{"compound": "CsPaSe2", "space_group": "P21/m", "method": "r2SCAN+rVV10", "plasma frequency [eV]": 0.66, "Fermi-surface rms average of v_F [×10⁵ m/s]": 0.98, "resistivity–mean free path product (ρλ) [×10⁻¹⁶ Ω m²]": 143, "plasma frequency along the direction where it is lowest [eV]": 0.28, "plasma frequency along the direction where it is highest [eV]": 0.93, "figure of merit ρλ along the optimal transport axis [×10⁻¹⁶ Ω m²]": 74.9}
{"compound": "CaAg2Al2", "space_group": "P4/nmm", "method": "DFT-r2SCAN", "plasma frequency [eV]": 5.79, "Fermi-surface rms average of v_F [×10⁵ m/s]": 7.59, "resistivity–mean free path product (ρλ) [×10⁻¹⁶ Ω m²]": 11.6, "plasma frequency along the direction where it is lowest [eV]": 4.38, "plasma frequency along the direction where it is highest [eV]": 6.38, "figure of merit ρλ along the optimal transport axis [×10⁻¹⁶ Ω m²]": 9.58}
{"compound": "Co₄InGe₆", "space_group": "I4̄2m", "method": "DFT-r2SCAN", "plasma frequency [eV]": 3.31, "Fermi-surface rms average of v_F [×10⁵ m/s]": 3.62, "resistivity–mean free path product (ρλ) [×10⁻¹⁶ Ω m²]": 18.3, "plasma frequency along the direction where it is lowest [eV]": 2.28, "plasma frequency along the direction where it is highest [eV]": 3.72, "figure of merit ρλ along the optimal transport axis [×10⁻¹⁶ Ω m²]": 15.3}
{"compound": "Ba₅Ga₂As", "space_group": "I4/mcm", "method": "DFT-r2SCAN", "plasma frequency [eV]": 1.85, "Fermi-surface rms average of v_F [×10⁵ m/s]": 3.55, "resistivity–mean free path product (ρλ) [×10⁻¹⁶ Ω m²]": 54.2, "plasma frequency along the direction where it is lowest [eV]": 1.00, "plasma frequency along the direction where it is highest [eV]": 2.15, "figure of merit ρλ along the optimal transport axis [×10⁻¹⁶ Ω m²]": 40.5}
{"compound": "SrFeGaP", "space_group": "P4/nmm", "method": "DFT-r2SCAN", "plasma frequency [eV]": 4.69, "Fermi-surface rms average of v_F [×10⁵ m/s]": 6.20, "resistivity–mean free path product (ρλ) [×10⁻¹⁶ Ω m²]": 17.4, "plasma frequency along the direction where it is lowest [eV]": 1.02, "plasma frequency along the direction where it is highest [eV]": 5.70, "figure of merit ρλ along the optimal transport axis [×10⁻¹⁶ Ω m²]": 12.0}
{"compound": "Sc₄CPSe₂", "space_group": "P2/m", "method": "DFT-r2SCAN", "plasma frequency [eV]": 3.44, "Fermi-surface rms average of v_F [×10⁵ m/s]": 5.56, "resistivity–mean free path product (ρλ) [×10⁻¹⁶ Ω m²]": 23.7, "plasma frequency along the direction where it is lowest [eV]": 2.90, "plasma frequency along the direction where it is highest [eV]": 3.78, "figure of merit ρλ along the optimal transport axis [×10⁻¹⁶ Ω m²]": 20.8}
{"compound": "Hf₃Ag₂In₃", "space_group": "Immm", "method": "DFT-r2SCAN", "plasma frequency [eV]": 3.61, "Fermi-surface rms average of v_F [×10⁵ m/s]": 5.07, "resistivity–mean free path product (ρλ) [×10⁻¹⁶ Ω m²]": 20.2, "plasma frequency along the direction where it is lowest [eV]": 2.72, "plasma frequency along the direction where it is highest [eV]": 4.41, "figure of merit ρλ along the optimal transport axis [×10⁻¹⁶ Ω m²]": 14.4}
{"compound": "MoPd₄Pt₃", "space_group": "Pmmn", "method": "DFT-r2SCAN", "plasma frequency [eV]": 3.27, "Fermi-surface rms average of v_F [×10⁵ m/s]": 2.69, "resistivity–mean free path product (ρλ) [×10⁻¹⁶ Ω m²]": 13.5, "plasma frequency along the direction where it is lowest [eV]": 2.97, "plasma frequency along the direction where it is highest [eV]": 3.50, "figure of merit ρλ along the optimal transport axis [×10⁻¹⁶ Ω m²]": 11.5}
{"compound": "FeNi₅Al₂", "space_group": "Pbam", "method": "DFT-r2SCAN", "plasma frequency [eV]": 3.27, "Fermi-surface rms average of v_F [×10⁵ m/s]": 3.20, "resistivity–mean free path product (ρλ) [×10⁻¹⁶ Ω m²]": 18.4, "plasma frequency along the direction where it is lowest [eV]": 3.17, "plasma frequency along the direction where it is highest [eV]": 3.44, "figure of merit ρλ along the optimal transport axis [×10⁻¹⁶ Ω m²]": 15.6}
{"compound": "Rb₃Ag₂HgCl₉", "space_group": "P3̄m1", "method": "r2SCAN+rVV10", "plasma frequency [eV]": 2.19, "Fermi-surface rms average of v_F [×10⁵ m/s]": 4.39, "resistivity–mean free path product (ρλ) [×10⁻¹⁶ Ω m²]": 49.4, "plasma frequency along the direction where it is lowest [eV]": 2.11, "plasma frequency along the direction where it is highest [eV]": 2.23, "figure of merit ρλ along the optimal transport axis [×10⁻¹⁶ Ω m²]": 48.9}
{"compound": "Ho₂FeC₄", "space_group": "Ibam", "method": "DFT-r2SCAN", "plasma frequency [eV]": 0.49, "Fermi-surface rms average of v_F [×10⁵ m/s]": 2.03, "resistivity–mean free path product (ρλ) [×10⁻¹⁶ Ω m²]": 447, "plasma frequency along the direction where it is lowest [eV]": 0.38, "plasma frequency along the direction where it is highest [eV]": 0.64, "figure of merit ρλ along the optimal transport axis [×10⁻¹⁶ Ω m²]": 279}
{"compound": "La₄ZnIn₂", "space_group": "R3̄m", "method": "DFT-r2SCAN", "plasma frequency [eV]": 1.54, "Fermi-surface rms average of v_F [×10⁵ m/s]": 2.07, "resistivity–mean free path product (ρλ) [×10⁻¹⁶ Ω m²]": 46.0, "plasma frequency along the direction where it is lowest [eV]": 1.36, "plasma frequency along the direction where it is highest [eV]": 1.62, "figure of merit ρλ along the optimal transport axis [×10⁻¹⁶ Ω m²]": 39.9}
{"compound": "ScCoPdGa", "space_group": "F4̄3m", "method": "DFT-r2SCAN", "plasma frequency [eV]": 4.04, "Fermi-surface rms average of v_F [×10⁵ m/s]": 5.51, "resistivity–mean free path product (ρλ) [×10⁻¹⁶ Ω m²]": 17.0}
{"compound": "Ti₈In₄BN₃", "space_group": "P3̄m1", "method": "DFT-r2SCAN", "plasma frequency [eV]": 2.73, "Fermi-surface rms average of v_F [×10⁵ m/s]": 2.68, "resistivity–mean free path product (ρλ) [×10⁻¹⁶ Ω m²]": 20.2, "plasma frequency along the direction where it is lowest [eV]": 2.09, "plasma frequency along the direction where it is highest [eV]": 3.00, "figure of merit ρλ along the optimal transport axis [×10⁻¹⁶ Ω m²]": 16.0}
{"compound": "SrRhCuSi₂", "space_group": "I4̄m2", "method": "DFT-r2SCAN", "plasma frequency [eV]": 5.01, "Fermi-surface rms average of v_F [×10⁵ m/s]": 5.53, "resistivity–mean free path product (ρλ) [×10⁻¹⁶ Ω m²]": 11.7, "plasma frequency along the direction where it is lowest [eV]": 5.01, "plasma frequency along the direction where it is highest [eV]": 5.02, "figure of merit ρλ along the optimal transport axis [×10⁻¹⁶ Ω m²]": 11.0}
{"compound": "YCu₄In", "space_group": "F4̄3m", "method": "DFT-r2SCAN", "plasma frequency [eV]": 0.91, "Fermi-surface rms average of v_F [×10⁵ m/s]": 3.62, "resistivity–mean free path product (ρλ) [×10⁻¹⁶ Ω m²]": 257}
{"compound": "CoCu", "space_group": "R3̄m", "method": "DFT-r2SCAN", "plasma frequency [eV]": 5.88, "Fermi-surface rms average of v_F [×10⁵ m/s]": 5.61, "resistivity–mean free path product (ρλ) [×10⁻¹⁶ Ω m²]": 8.36, "plasma frequency along the direction where it is lowest [eV]": 4.67, "plasma frequency along the direction where it is highest [eV]": 6.40, "figure of merit ρλ along the optimal transport axis [×10⁻¹⁶ Ω m²]": 7.20}
{"compound": "ThCu2Ge2", "space_group": "I4/mmm", "method": "DFT-r2SCAN", "plasma frequency [eV]": 3.62, "Fermi-surface rms average of v_F [×10⁵ m/s]": 5.20, "resistivity–mean free path product (ρλ) [×10⁻¹⁶ Ω m²]": 21.2, "plasma frequency along the direction where it is lowest [eV]": 3.22, "plasma frequency along the direction where it is highest [eV]": 3.81, "figure of merit ρλ along the optimal transport axis [×10⁻¹⁶ Ω m²]": 20.3}
{"compound": "CuZnSn₂As₄", "space_group": "I4̄", "method": "r2SCAN+rVV10", "plasma frequency [eV]": 3.65, "Fermi-surface rms average of v_F [×10⁵ m/s]": 6.13, "resistivity–mean free path product (ρλ) [×10⁻¹⁶ Ω m²]": 23.8, "plasma frequency along the direction where it is lowest [eV]": 3.56, "plasma frequency along the direction where it is highest [eV]": 3.69, "figure of merit ρλ along the optimal transport axis [×10⁻¹⁶ Ω m²]": 23.4}
{"compound": "Pd₄PtBi₂", "space_group": "C2/m", "method": "DFT-r2SCAN", "plasma frequency [eV]": 3.55, "Fermi-surface rms average of v_F [×10⁵ m/s]": 4.77, "resistivity–mean free path product (ρλ) [×10⁻¹⁶ Ω m²]": 20.2, "plasma frequency along the direction where it is lowest [eV]": 2.86, "plasma frequency along the direction where it is highest [eV]": 4.27, "figure of merit ρλ along the optimal transport axis [×10⁻¹⁶ Ω m²]": 14.9}
{"compound": "Sr₄CaFe₅O₁₅", "space_group": "P4/m", "method": "r2SCAN+U", "plasma frequency [eV]": 3.29, "Fermi-surface rms average of v_F [×10⁵ m/s]": 6.73, "resistivity–mean free path product (ρλ) [×10⁻¹⁶ Ω m²]": 31.7, "plasma frequency along the direction where it is lowest [eV]": 3.21, "plasma frequency along the direction where it is highest [eV]": 3.43, "figure of merit ρλ along the optimal transport axis [×10⁻¹⁶ Ω m²]": 29.4}
{"compound": "ordered Hf₂Te₂.₅S₀.₅", "space_group": "C2/m", "method": "r2SCAN+rVV10", "plasma frequency [eV]": 2.65, "Fermi-surface rms average of v_F [×10⁵ m/s]": 5.19, "resistivity–mean free path product (ρλ) [×10⁻¹⁶ Ω m²]": 38.3, "plasma frequency along the direction where it is lowest [eV]": 0.77, "plasma frequency along the direction where it is highest [eV]": 4.18, "figure of merit ρλ along the optimal transport axis [×10⁻¹⁶ Ω m²]": 16.1}
{"compound": "MoCr2B4", "space_group": "Immm", "method": "DFT-r2SCAN", "plasma frequency [eV]": 2.63, "Fermi-surface rms average of v_F [×10⁵ m/s]": 2.64, "resistivity–mean free path product (ρλ) [×10⁻¹⁶ Ω m²]": 20.2, "plasma frequency along the direction where it is lowest [eV]": 2.53, "plasma frequency along the direction where it is highest [eV]": 2.78, "figure of merit ρλ along the optimal transport axis [×10⁻¹⁶ Ω m²]": 18.2}
{"compound": "Zn₄CrSe₅", "space_group": "Cm", "method": "DFT-r2SCAN", "plasma frequency [eV]": 1.13, "Fermi-surface rms average of v_F [×10⁵ m/s]": 2.03, "resistivity–mean free path product (ρλ) [×10⁻¹⁶ Ω m²]": 85.7, "plasma frequency along the direction where it is lowest [eV]": 0.62, "plasma frequency along the direction where it is highest [eV]": 1.66, "figure of merit ρλ along the optimal transport axis [×10⁻¹⁶ Ω m²]": 43.6}
{"compound": "CaSc₂Pd₉", "space_group": "R3̄m", "method": "DFT-r2SCAN", "plasma frequency [eV]": 3.33, "Fermi-surface rms average of v_F [×10⁵ m/s]": 3.18, "resistivity–mean free path product (ρλ) [×10⁻¹⁶ Ω m²]": 15.6, "plasma frequency along the direction where it is lowest [eV]": 2.45, "plasma frequency along the direction where it is highest [eV]": 3.69, "figure of merit ρλ along the optimal transport axis [×10⁻¹⁶ Ω m²]": 13.6}
{"compound": "ScTiO", "space_group": "P4/nmm", "method": "DFT-r2SCAN", "plasma frequency [eV]": 2.21, "Fermi-surface rms average of v_F [×10⁵ m/s]": 1.99, "resistivity–mean free path product (ρλ) [×10⁻¹⁶ Ω m²]": 23.1, "plasma frequency along the direction where it is lowest [eV]": 1.74, "plasma frequency along the direction where it is highest [eV]": 2.93, "figure of merit ρλ along the optimal transport axis [×10⁻¹⁶ Ω m²]": 14.5}
{"compound": "Cu₄Zn₈In", "space_group": "I4/mmm", "method": "DFT-r2SCAN", "plasma frequency [eV]": 6.09, "Fermi-surface rms average of v_F [×10⁵ m/s]": 8.50, "resistivity–mean free path product (ρλ) [×10⁻¹⁶ Ω m²]": 12.5, "plasma frequency along the direction where it is lowest [eV]": 6.04, "plasma frequency along the direction where it is highest [eV]": 6.18, "figure of merit ρλ along the optimal transport axis [×10⁻¹⁶ Ω m²]": 11.3}
{"compound": "Sc2AsTe", "space_group": "R3m", "method": "DFT-r2SCAN", "plasma frequency [eV]": 2.88, "Fermi-surface rms average of v_F [×10⁵ m/s]": 3.54, "resistivity–mean free path product (ρλ) [×10⁻¹⁶ Ω m²]": 21.9, "plasma frequency along the direction where it is lowest [eV]": 1.36, "plasma frequency along the direction where it is highest [eV]": 3.39, "figure of merit ρλ along the optimal transport axis [×10⁻¹⁶ Ω m²]": 16.2}
{"compound": "Y₆IrAs₂", "space_group": "P6̄2m", "method": "r2SCAN+rVV10", "plasma frequency [eV]": 1.96, "Fermi-surface rms average of v_F [×10⁵ m/s]": 3.30, "resistivity–mean free path product (ρλ) [×10⁻¹⁶ Ω m²]": 43.7, "plasma frequency along the direction where it is lowest [eV]": 1.38, "plasma frequency along the direction where it is highest [eV]": 2.78, "figure of merit ρλ along the optimal transport axis [×10⁻¹⁶ Ω m²]": 22.7}
{"compound": "Co₃Ni₁₂Al", "space_group": "P4/mmm", "method": "DFT-r2SCAN", "plasma frequency [eV]": 5.14, "Fermi-surface rms average of v_F [×10⁵ m/s]": 3.63, "resistivity–mean free path product (ρλ) [×10⁻¹⁶ Ω m²]": 9.16, "plasma frequency along the direction where it is lowest [eV]": 4.49, "plasma frequency along the direction where it is highest [eV]": 5.43, "figure of merit ρλ along the optimal transport axis [×10⁻¹⁶ Ω m²]": 7.78}
{"compound": "AgNiS4", "space_group": "P2/c", "method": "DFT-r2SCAN", "plasma frequency [eV]": 2.28, "Fermi-surface rms average of v_F [×10⁵ m/s]": 2.28, "resistivity–mean free path product (ρλ) [×10⁻¹⁶ Ω m²]": 24.2, "plasma frequency along the direction where it is lowest [eV]": 1.64, "plasma frequency along the direction where it is highest [eV]": 2.79, "figure of merit ρλ along the optimal transport axis [×10⁻¹⁶ Ω m²]": 17.6}
{"compound": "YNi₂Al", "space_group": "P6₃/mmc", "method": "DFT-r2SCAN", "plasma frequency [eV]": 5.07, "Fermi-surface rms average of v_F [×10⁵ m/s]": 5.47, "resistivity–mean free path product (ρλ) [×10⁻¹⁶ Ω m²]": 11.1, "plasma frequency along the direction where it is lowest [eV]": 4.26, "plasma frequency along the direction where it is highest [eV]": 5.44, "figure of merit ρλ along the optimal transport axis [×10⁻¹⁶ Ω m²]": 10.0}